Calculated properties

1. ordered Hf0.25Zr0.5Ti0.25O2 [C222, No. 21], under biaxial strain of +3% in the (010) plane: MACE-MPA-0 (machine-learned potential) energy difference ΔE with respect to the unstrained lattice 17.90 meV per atom, average in-plane stress (σxx + σyy)/2 (tensile > 0) 6.803 GPa
2. gadolinium iridium germanide Gd2Ir3Ge5 [Ibam, No. 72]: r2SCAN mean atoms-in-molecules (AIM) basin volume for Gd 17.1 Å³, mean atoms-in-molecules (AIM) basin volume for Ir 22.1 Å³, mean atoms-in-molecules (AIM) basin volume for Ge 16.1 Å³
3. cesium lithium lutetium arsenide Cs2LiLuAs2 [Ibam, No. 72]: HSE06 calculated Eg^dir 2.13 eV, calculated Eg^SOC 1.82 eV
4. R-3m MoB2(10-14) on P63/mmc AuSn(10-10): r²SCAN+rVV10 work of separation W_sep 1.86 J m⁻², minimum distance across the interface d_min 2.17 angstrom, Φ(MoB2) − Φ(AuSn) 0.35 eV